{"compound": "MgFe4P12O36", "space_group": "P1", "method": "r²SCAN+U", "G [GPa]": 41.0, "Young's modulus [GPa]": 105, "transverse contraction ratio": 0.29, "theoretical density [g/cc]": 3.18, "bulk modulus of elasticity [GPa]": 82.2, "universal anisotropy index A^U": 0.26}
{"compound": "NaHgSb", "space_group": "F-43m", "method": "r²SCAN+rVV10", "G [GPa]": 21, "Young's modulus [GPa]": 53}
{"compound": "MgAuGa", "space_group": "P-62m", "method": "r²SCAN+rVV10", "G [GPa]": 36, "Young's modulus [GPa]": 96}
{"compound": "Mg6CuAg", "space_group": "I4/mmm", "method": "r2SCAN", "G [GPa]": 25.6, "Young's modulus [GPa]": 65.3, "transverse contraction ratio": 0.28, "theoretical density [g/cc]": 3.38, "bulk modulus of elasticity [GPa]": 47.0, "universal anisotropy index A^U": 5.3}
{"compound": "Cd4BeTe5", "space_group": "I-4", "method": "r²SCAN+rVV10", "G [GPa]": 17.2, "Young's modulus [GPa]": 45.9, "transverse contraction ratio": 0.33, "theoretical density [g/cc]": 5.75, "bulk modulus of elasticity [GPa]": 45.7, "universal anisotropy index A^U": 0.77}
{"compound": "Ti3Ta2Fe10Sn5", "space_group": "I4/mmm", "method": "r2SCAN", "G [GPa]": 85, "Young's modulus [GPa]": 213}
{"compound": "AlB2-type MnB2", "space_group": "P6/mmm", "method": "r2SCAN", "G [GPa]": 165, "Young's modulus [GPa]": 387}
{"compound": "Hf2InN", "space_group": "P6_3/mmc", "method": "LDA", "G [GPa]": 99, "Young's modulus [GPa]": 249}
{"compound": "HfZrNiIr", "space_group": "F-43m", "method": "r2SCAN", "G [GPa]": 36.6, "Young's modulus [GPa]": 103, "transverse contraction ratio": 0.40, "theoretical density [g/cc]": 12.8, "bulk modulus of elasticity [GPa]": 176, "universal anisotropy index A^U": 1.2}
{"compound": "In2AlCrO6", "space_group": "R3", "method": "r²SCAN+U", "G [GPa]": 101, "Young's modulus [GPa]": 258, "transverse contraction ratio": 0.28, "theoretical density [g/cc]": 6.34, "bulk modulus of elasticity [GPa]": 189, "universal anisotropy index A^U": 0.21}
{"compound": "VFe3Ga", "space_group": "Cmcm", "method": "r2SCAN", "G [GPa]": 59.1, "Young's modulus [GPa]": 156, "transverse contraction ratio": 0.32, "theoretical density [g/cc]": 7.72, "bulk modulus of elasticity [GPa]": 148, "universal anisotropy index A^U": 4.7}
{"compound": "TbRu4P12", "space_group": "Im-3", "method": "r2SCAN", "G [GPa]": 107, "Young's modulus [GPa]": 267, "transverse contraction ratio": 0.25, "theoretical density [g/cc]": 5.95, "bulk modulus of elasticity [GPa]": 176, "universal anisotropy index A^U": 0.01}